DFT results

Formula & Symmetry & System & Theory & Remark & Result \\
\hline
CrSe$_4$Te$_2$W$_2$ & Pc & at 300 K & r2SCAN+rVV10 & - & median mean free path of heat carriers 110 nm; thermal-conductivity-weighted median phonon group velocity 2.4 km s⁻¹; median lifetime of heat-carrying phonons 41 ps \\
Cu$_{10}$Ge$_3$ & P6$_3$/m & - & r2SCAN & - & V/N 12.5 Å³/atom \\
Ca$_2$CdN$_2$ & I4/mmm & - & r2SCAN & - & m*$_{DOS}$ (electrons) 3.9 m_0; effective density of states at the conduction band edge at 300 K 2e+20 per cm³; gap to the next-higher conduction band 3.02 eV; hole effective mass m$_p$* 1.0 m_0; hole DOS mass m$_{dh}$ 2.0 m_0; effective DOS N$_v$ (T = 300 K) 7.3e+19 per cm³ \\
Ti2SiCrC4 & P3m1 & on the lattice of Ti2SiMoC4 & PBEsol & - & average DOS within approximately ±0.4 eV of the Fermi level 0.332 states/eV per atom; spin polarisation in the vicinity of the Fermi level 40.55 %; highest spin moment of any atom 1.859 μ_B \\
1T-CCl$_2$Gd$_2$ & P$\bar{3}$m1 & at 600 K & r2SCAN+rVV10 & - & median group velocity of heat-carrying phonons along the direction of lowest thermal conductivity 1.9 km s⁻¹; τ$_{median}$ of heat carriers along the axis of smallest κ 59 ps \\
As$_4$HfNi$_2$Pd$_2$Ti$_2$ & Pm & - & r2SCAN & - & Fermi-level density of states 0.12 per eV per atom \\
AgAl$_2$AuO$_4$ & P$\bar{6}$m2 & holes & HSE06+SOC & - & thermopower at 600 K for a doping level of 1e+18 cm⁻³ 698 μV K⁻¹; thermopower at 600 K for a doping level of 1e+19 cm⁻³ 500 μV K⁻¹; thermopower at 600 K for a doping level of 1e+20 cm⁻³ 303 μV K⁻¹; thermopower at 600 K for a doping level of 1e+21 cm⁻³ 122 μV K⁻¹ \\
CaO$_4$Y$_2$ & Fd$\bar{3}$m & - & r2SCAN & - & upper limit of the phonon spectrum 588 1/cm; highest zone-centre LO frequency 588 1/cm; phonon band center 308 1/cm; Debye temperature Θ$_D$ based on the mean phonon frequency ⟨ω⟩ 591 K; largest phonon band gap 57 1/cm; zero-point energy (ZPE) 57.3 meV/atom \\
BeHgSi2As4 & I-4 & - & r2SCAN & doubtful & effective mass of electrons 0.28 m_0 \\
FeCoPd4Ni5 & Cm & -1.5% biaxial strain in the (001) plane & EAM (force field) & - & total energy per atom referenced to zero strain 3.679 meV/atom; average in-plane normal stress (+ tensile, − compressive) -3.184 GPa \\
CuPt-ordered AsGa$_2$P & - & (11$\bar{2}$0) slab, terminated by AsGa2P over AsGa2P, from the bulk band edges & r2SCAN & - & surface EA 3.74 eV \\
GeOSr$_3$ & Pnma & - & r2SCAN+rVV10 & - & elastic constant C$_{11}$ 94.6 GPa; elastic constant C$_{12}$ 20.6 GPa; elastic constant C$_{13}$ 31.1 GPa; elastic constant C$_{22}$ 103 GPa; elastic constant C$_{23}$ 30.2 GPa; elastic constant C$_{33}$ 99.9 GPa \\
Ba$_2$GeZn & Fm$\bar{3}$m & - & MS2 & - & average DOS within approximately ±0.2 eV of the Fermi level 0.127 states/eV per atom \\
MgTiO$_3$(0001) covered by Ir(001) & - & - & r2SCAN+rVV10 with HSE06 band edges & - & Schottky barrier Φ$_n$ 2.84 eV \\
As$_2$BiLa$_6$P$_3$ & C2/m & - & r2SCAN+rVV10 & - & elastic constant C$_{46}$ -8.9 GPa \\
Sb2AsSe2 & C2/m & (100) surface, ending in Se over Sb and As, from the bulk band edges & HSE06 & - & surface EA 4.71 eV \\
AgCdCuS$_4$Si & I$\bar{4}$ & - & r2SCAN & - & pressure derivative of the highest mode frequency 7.6 cm-1/GPa; −d ln ω$_{max}$/d ln V 1.11; minimum Grüneisen coefficient of vibrational modes with wavenumbers of at least 50 cm-1 0.3; B$_0$ 73 GPa \\
BaGaInMg$_2$ & I4mm & - & r2SCAN & - & resistivity ρ$_a$ at T = 300 K 22 μΩ·cm; c-axis resistivity at 300 K 14 μΩ·cm \\
Mg$_2$Pd$_2$Zn & Immm & - & PET-OMat-S (machine-learned potential) & - & lowest Γ-point phonon frequency excluding acoustic modes (imaginary reported as negative) 57.89 1/cm \\
CdHg$_2$S$_2$Se & Cmc2$_1$ & - & r2SCAN+rVV10 & - & pressure derivative of the highest mode frequency 7.4 cm-1/GPa; −d ln ω$_{max}$/d ln V 1.53; minimum Grüneisen coefficient of vibrational modes with wavenumbers of at least 50 cm-1 1.1; B$_0$ 59 GPa \\
F$_6$TiZn & R$\bar{3}$ & H$_\text{i}$ center, in the growth that favours it most & r2SCAN with HSE06 band edges & - & defect formation energy ΔH$_D$,q (q = +1, E$_F$ = E$_V$) -3.50 eV; defect formation energy ΔH$_D$,q (q = 0, E$_F$ = E$_V$) 1.89 eV; defect formation energy ΔH$_D$,q (q = -1, E$_F$ = E$_V$) 8.38 eV \\
TiNbSi & P-62m & (10-10) surface, 17.6 Å film & HISS+SOC & - & work function Φ 4.11 eV \\
β-NaFeO2-type GeN$_2$Zn & - & - & r2SCAN & - & Fröhlich coupling constant α$_h$ 1.3; electron polaron coupling constant α 0.46 \\
AgAu$_7$Ga$_2$ & I4/mmm & - & r2SCAN & - & modulus of rigidity 11.7 GPa; elastic modulus 33.9 GPa; Poisson ratio 0.45; crystal density 14.8 g/cc; bulk modulus −V(∂P/∂V) 120 GPa; elastic anisotropy index Aᵁ 12 \\